Calculated properties

When monoclinic Nb₂TaTi₄W₂ (C2/m) is calculated with r²SCAN, the density is 10.07 g/cm³, the mean distance to the nearest neighbour is 2.735 Å, the lattice constant a is 13.36 Å, the lattice constant b is 4.579 Å, the lattice constant c is 5.375 Å and the β of the conventional cell is 111.8 °. We ran r²SCAN on Fr2LiRh3F12 (R-3m) and found that its energy above hull is 0.0 meV/atom, its density is 5.81 g/cm³ and its formation energy with spin-orbit coupling is -2.282 eV/atom. We ran r²SCAN on BaCoN3 (C2/m) (at 300 K) and found that its lattice thermal conductivity within one 100 nm grain (c) is 1.2 W/(m K). We ran r²SCAN on trigonal Ga₃Ge₅Zn₂ (P3̄m1) and found that its density is 5.73 g/cm³, its energy above competing phases is 51 meV/atom, its cohesive energy is 3.03 eV/atom and its states at Fermi level is 0.16 per eV per atom. We ran r²SCAN on tetragonal RhRu₂Ti₃ (P4/mmm) and found that its reflectance (450 nm) is 59 %, its reflectance (550 nm) is 54 %, its reflectance (633 nm) is 54 % and its reflectance (650 nm) is 54 %. We ran r2SCAN+rVV10 on Bi4As3 (R-3m) and found that its reflectance (450 nm) is 86 %, its reflectance (550 nm) is 86 %, its reflectance (633 nm) is 86 % and its reflectance (650 nm) is 86 %. When cubic Co₂FeSi (Fm3̄m) is calculated with r²SCAN, the mean on site force constant (Co) is 201 N/m, the mean on site force constant (Fe) is 207 N/m and the mean on site force constant (Si) is 170 N/m. When neutral Vac_P in monoclinic InNaP (C2/m) (36-atom supercell, referenced to the pure elements) is calculated with GGA-PBEsol (remark: doubtful), the defect formation energy is 1.3 eV. We ran GGA-PBEsol on 4H-SZn (uniaxial strain ε = -1% along [11̄00]) and found that its energy relative to the unstrained cell is 0.706 meV/atom and its uniaxial stress, positive in tension is -0.936 GPa. When n-type carriers in NaCl-type DySb is calculated with r2SCAN + SOC (remark: The undoped crystal's own electrons and holes change the coefficient by 10 μV/K or more up to 10²⁰ per cm³ at 300 K, up to 10²¹ at 600 K and up to 10²¹ at 900 K, and the second set's often at heavier doping and lower temperature too. Those values hang on the overlap, and on giving electrons and holes the same relaxation time. r2SCAN can close a real gap. In the DFT code and without spin-orbit coupling, HSE06 gives these bands no gap), the Seebeck coefficient at 600 K (doping 1e+18 per cm³) is -13 μV/K, the Seebeck coefficient at 600 K (doping 1e+19 per cm³) is -13 μV/K, the Seebeck coefficient at 600 K (doping 1e+20 per cm³) is -14 μV/K and the Seebeck coefficient at 600 K (doping 1e+21 per cm³) is -19 μV/K. When Sn_S in orthorhombic BaS₃Sn (Pnma) (4c site (0.47, 0.25, 0.1)) is calculated with r2SCAN+rVV10 with HSE06 band edges, the transition level above valence band (+4/+2) is 0.65 eV, the transition level below conduction band (+4/+2) is 1.04 eV, the transition level above valence band (0/-1) is 1.48 eV, the transition level below conduction band (0/-1) is 0.20 eV, the transition level above valence band (-1/-2) is 1.62 eV and the transition level below conduction band (-1/-2) is 0.06 eV. We ran HSE on monoclinic NdO₄P (P2₁/c) (remark: 4f levels left out) and found that its computed least direct gap is 7.54 eV. When SrZnF6 (P-1) is calculated with r²SCAN, the distance to the next valence band of its spin is 0.57 eV and the distance to the valence top of the other spin is 0.23 eV. We ran PET-OMat-S (machine-learned potential) on orthorhombic ordered In₀.₅Al₀.₅As₀.₂₅Sb₀.₇₅ (Pmm2) and found that its lowest optical phonon at the zone centre (negative if imaginary) is 40.85 cm⁻¹, its mean lattice thermal conductivity at 300 K is 11.02 W/(m K) and its mean lattice thermal conductivity at 300 K with a single isotope of each element is 11.09 W/(m K). When orthorhombic C₁₀H₁₈N₄O₂ (P2₁2₁2) is calculated with r2SCAN+rVV10, the computed band gap is 4.6 eV. We ran r2SCAN+rVV10 shifted to the HSE06 gap on monoclinic C₁₂H₁₆N₂O₄Se (C2) and found that its refractive index at 589 nm (along c) is 1.61, its refractive index at 589 nm (along b) is 1.77 and its refractive index at 589 nm (along a) is 1.84. When orthorhombic AgF₁₁Te₂ (Ima2) is calculated with r2SCAN shifted to the HSE06 gap, the refractive index at 589 nm (along a) is 1.55, the refractive index at 589 nm (along b) is 1.56 and the refractive index at 589 nm (along c) is 1.51. When orthorhombic BaFe₃Mn₃O₁₁ (Cmcm) is calculated with r2SCAN+U, the energy above hull is 0.0 meV/atom and the density is 5.52 g/cm³. When orthorhombic Al₂Ta (Cmcm) is calculated with r²SCAN, the states at Fermi level with spin-orbit coupling is 0.28 per eV per atom and the cohesive energy with spin-orbit coupling is 5.19 eV/atom. We ran r²SCAN on tetragonal Fe₃Ho₂Si₅ (P4/mnc) and found that its bulk modulus is 140 GPa. We ran r²SCAN on monoclinic C₅MgSc₈ (C2/m) and found that its absorption of a small sphere in water (400 to 700 nm) is 18 μm²/μm³ and its absorption of a small sphere in water (700 to 1350 nm) is 6.4 μm²/μm³. We ran LDA on ScCo3B2 (P6/mmm) and found that its density of states within about 0.2 eV of the Fermi level is 0.505 states/eV per atom. When orthorhombic Al₂Sc₂Zr (Cmcm) is calculated with r²SCAN, the elastic constant (C11) is 111 GPa, the elastic constant (C12) is 66.5 GPa, the elastic constant (C13) is 75.7 GPa, the elastic constant (C22) is 169 GPa, the elastic constant (C23) is 24.9 GPa and the elastic constant (C33) is 152 GPa. We ran GGA-PBEsol on tetragonal Au₂In₂Sr (P4/nmm) and found that its density of states within about 0.2 eV of the Fermi level is 0.464 states/eV per atom.